| Formula | Space group | Theory | Result |
|---|---|---|---|
| Sc3Ir2In3 | P-62m | r2SCAN meta-GGA | In quadrupolar coupling constant C_Q (absolute value) 185 MHz; maximum indium nuclear quadrupole resonance (NQR) frequency 29.2 MHz |
| VMoB2 | Amm2 | r2SCAN meta-GGA | Mo quadrupolar coupling constant C_Q (absolute value) 1.39 MHz; maximum molybdenum nuclear quadrupole resonance (NQR) frequency 0.376 MHz |
| BaCa2Au2 | I4/mmm | r2SCAN meta-GGA | Ca quadrupolar coupling constant C_Q (absolute value) 0.261 MHz; maximum calcium nuclear quadrupole resonance (NQR) frequency 0.056 MHz |
| MgNi2P2 | I4/mmm | r2SCAN meta-GGA | Ni quadrupolar coupling constant C_Q (absolute value) 2.96 MHz; maximum nickel nuclear quadrupole resonance (NQR) frequency 1.48 MHz; principal component of the electric field gradient at the phosphorus site 3.36 ×10²¹ V/m²; asymmetry parameter of the electric field gradient at P 0.00 |
| Zr4CoSn | P4/mcc | r2SCAN meta-GGA | Co quadrupolar coupling constant C_Q (absolute value) 7.66 MHz; maximum cobalt nuclear quadrupole resonance (NQR) frequency 1.64 MHz; principal component of the electric field gradient at the tin site 17.9 ×10²¹ V/m²; asymmetry parameter of the electric field gradient at Sn 0.00 |
| VCrB2 | Amm2 | r2SCAN meta-GGA | Cr quadrupolar coupling constant C_Q (absolute value) 7.12 MHz; maximum chromium nuclear quadrupole resonance (NQR) frequency 3.56 MHz |
| TiNbSi2P2 | P4mm | r2SCAN meta-GGA | Nb quadrupolar coupling constant C_Q (absolute value) 24.7 MHz; maximum niobium nuclear quadrupole resonance (NQR) frequency 4.12 MHz; principal component of the electric field gradient at the silicon site -3.52 ×10²¹ V/m²; asymmetry parameter of the electric field gradient at Si 0.12 |
| Ba2ScGaS5 | Cmc21 | r²SCAN+rVV10 | Ga quadrupolar coupling constant C_Q (absolute value) 19.8 MHz; maximum gallium nuclear quadrupole resonance (NQR) frequency 10.4 MHz |
| La2NiCu3As4 | P-4m2 | r2SCAN meta-GGA | Ni quadrupolar coupling constant C_Q (absolute value) 2.59 MHz; maximum nickel nuclear quadrupole resonance (NQR) frequency 1.30 MHz |
| C15H17ClO | P21 | r²SCAN+rVV10 | Cl quadrupolar coupling constant C_Q (absolute value) 67.6 MHz; maximum chlorine nuclear quadrupole resonance (NQR) frequency 33.9 MHz |
| ScPd2AgAl2 | P-3m1 | r2SCAN meta-GGA | Pd quadrupolar coupling constant C_Q (absolute value) 82.4 MHz; maximum palladium nuclear quadrupole resonance (NQR) frequency 24.7 MHz; principal component of the electric field gradient at the aluminum site 2.45 ×10²¹ V/m²; asymmetry parameter of the electric field gradient at Al 0.00; Al quadrupolar coupling constant C_Q (absolute value) 8.68 MHz; maximum aluminum nuclear quadrupole resonance (NQR) frequency 2.60 MHz |
| Ru2Zn6Ge | C2/m | r2SCAN meta-GGA | Ge quadrupolar coupling constant C_Q (absolute value) 99.6 MHz; maximum germanium nuclear quadrupole resonance (NQR) frequency 16.4 MHz |
| CuCoGaF6 | P-31c | r²SCAN+U | Co quadrupolar coupling constant C_Q (absolute value) 96.9 MHz; maximum cobalt nuclear quadrupole resonance (NQR) frequency 20.8 MHz; principal component of the electric field gradient at the gallium site 1.98 ×10²¹ V/m²; asymmetry parameter of the electric field gradient at Ga 0.00; Ga quadrupolar coupling constant C_Q (absolute value) 8.20 MHz; maximum gallium nuclear quadrupole resonance (NQR) frequency 4.10 MHz |
| La2Ti3O9 | I23 | r2SCAN meta-GGA | Ti quadrupolar coupling constant C_Q (absolute value) 14.6 MHz; maximum titanium nuclear quadrupole resonance (NQR) frequency 2.88 MHz |
| Li4MnAlO6 | C2 | r²SCAN+U | Al quadrupolar coupling constant C_Q (absolute value) 0.883 MHz; maximum aluminum nuclear quadrupole resonance (NQR) frequency 0.253 MHz |
| SrPd4Bi2 | P42/mnm | r2SCAN meta-GGA | Pd quadrupolar coupling constant C_Q (absolute value) 31.1 MHz; maximum palladium nuclear quadrupole resonance (NQR) frequency 9.16 MHz; principal component of the electric field gradient at the bismuth site -31.8 ×10²¹ V/m²; asymmetry parameter of the electric field gradient at Bi 0.98; Bi quadrupolar coupling constant C_Q (absolute value) 325 MHz; maximum bismuth nuclear quadrupole resonance (NQR) frequency 49.6 MHz |
| Pd2ZrAl | P4/mmm | r2SCAN meta-GGA | Zr quadrupolar coupling constant C_Q (absolute value) 28.3 MHz; maximum zirconium nuclear quadrupole resonance (NQR) frequency 8.48 MHz; principal component of the electric field gradient at the aluminum site 0.05 ×10²¹ V/m²; asymmetry parameter of the electric field gradient at Al 0.00; Al quadrupolar coupling constant C_Q (absolute value) 0.181 MHz; maximum aluminum nuclear quadrupole resonance (NQR) frequency 0.054 MHz |
| Na3LiTh2Se6 | C2/m | r²SCAN+rVV10 | Th quadrupolar coupling constant C_Q (absolute value) 534 MHz; maximum thorium nuclear quadrupole resonance (NQR) frequency 160 MHz |
| BaBiO2(NO3) | Cm | r2SCAN meta-GGA | Bi quadrupolar coupling constant C_Q (absolute value) 408 MHz; maximum bismuth nuclear quadrupole resonance (NQR) frequency 67.1 MHz |
| Zr2Ti5Co2Zn | P4/mbm | r2SCAN meta-GGA | Co quadrupolar coupling constant C_Q (absolute value) 73.4 MHz; maximum cobalt nuclear quadrupole resonance (NQR) frequency 15.6 MHz; principal component of the electric field gradient at the zinc site -0.82 ×10²¹ V/m²; asymmetry parameter of the electric field gradient at Zn 0.00; Zn quadrupolar coupling constant C_Q (absolute value) 2.42 MHz; maximum zinc nuclear quadrupole resonance (NQR) frequency 0.725 MHz |
| SrMgRhCu | R3m | r2SCAN meta-GGA | Mg quadrupolar coupling constant C_Q (absolute value) 13.1 MHz; maximum magnesium nuclear quadrupole resonance (NQR) frequency 3.94 MHz; principal component of the electric field gradient at the rhodium site 3.89 ×10²¹ V/m²; asymmetry parameter of the electric field gradient at Rh 0.00; principal component of the electric field gradient at the copper site 5.67 ×10²¹ V/m²; asymmetry parameter of the electric field gradient at Cu 0.00 |
| Sr3MnTiO7 | I4mm | r²SCAN+U | Ti quadrupolar coupling constant C_Q (absolute value) 15.0 MHz; maximum titanium nuclear quadrupole resonance (NQR) frequency 3.21 MHz |
| La2MgAl2 | Cmmm | r2SCAN meta-GGA | Mg quadrupolar coupling constant C_Q (absolute value) 2.12 MHz; maximum magnesium nuclear quadrupole resonance (NQR) frequency 0.599 MHz; principal component of the electric field gradient at the aluminum site 1.95 ×10²¹ V/m²; asymmetry parameter of the electric field gradient at Al 0.25; Al quadrupolar coupling constant C_Q (absolute value) 6.90 MHz; maximum aluminum nuclear quadrupole resonance (NQR) frequency 2.04 MHz |
| Pt8Zn2Al | C2/m | r2SCAN meta-GGA | Al quadrupolar coupling constant C_Q (absolute value) 4.06 MHz; maximum aluminum nuclear quadrupole resonance (NQR) frequency 1.11 MHz |
| La2Ru2Al | Immm | r2SCAN meta-GGA | Ru quadrupolar coupling constant C_Q (absolute value) 143 MHz; maximum ruthenium nuclear quadrupole resonance (NQR) frequency 40.8 MHz; principal component of the electric field gradient at the aluminum site 4.25 ×10²¹ V/m²; asymmetry parameter of the electric field gradient at Al 0.40; Al quadrupolar coupling constant C_Q (absolute value) 15.1 MHz; maximum aluminum nuclear quadrupole resonance (NQR) frequency 4.39 MHz |
| KNaWBr6 | P-31c | r²SCAN+U+rVV10 | Br quadrupolar coupling constant C_Q (absolute value) 214 MHz; maximum bromine nuclear quadrupole resonance (NQR) frequency 108 MHz |
| TiNb2Se6 | C2/m | r²SCAN+rVV10 | Nb quadrupolar coupling constant C_Q (absolute value) 53.4 MHz; maximum niobium nuclear quadrupole resonance (NQR) frequency 8.87 MHz |
| LaInSe2 | Amm2 | r²SCAN+rVV10 | In quadrupolar coupling constant C_Q (absolute value) 314 MHz; maximum indium nuclear quadrupole resonance (NQR) frequency 52.2 MHz |
| ordered Pd3Ga0.5Al0.5 | Cmmm | r2SCAN meta-GGA | Al quadrupolar coupling constant C_Q (absolute value) 8.25 MHz; maximum aluminum nuclear quadrupole resonance (NQR) frequency 2.43 MHz |
| LaCuAlGe2 | I-4m2 | r2SCAN meta-GGA | Cu quadrupolar coupling constant C_Q (absolute value) 6.54 MHz; maximum copper nuclear quadrupole resonance (NQR) frequency 3.27 MHz; principal component of the electric field gradient at the aluminum site -0.27 ×10²¹ V/m²; asymmetry parameter of the electric field gradient at Al 0.00; Al quadrupolar coupling constant C_Q (absolute value) 0.942 MHz; maximum aluminum nuclear quadrupole resonance (NQR) frequency 0.282 MHz |
| BiHfSbO6 | P-31c | r2SCAN meta-GGA | Hf quadrupolar coupling constant C_Q (absolute value) 1225 MHz; maximum hafnium nuclear quadrupole resonance (NQR) frequency 262 MHz; principal component of the electric field gradient at the antimony site 3.31 ×10²¹ V/m²; asymmetry parameter of the electric field gradient at Sb 0.00; Sb quadrupolar coupling constant C_Q (absolute value) 43.5 MHz; maximum antimony nuclear quadrupole resonance (NQR) frequency 13.0 MHz |
| MgPd8Al2 | Immm | r2SCAN meta-GGA | Al quadrupolar coupling constant C_Q (absolute value) 2.19 MHz; maximum aluminum nuclear quadrupole resonance (NQR) frequency 0.598 MHz |